Computed values

[r2SCAN] cubic Ir2ZnAl (Fm-3m): heat of formation = -0.67 eV atom⁻¹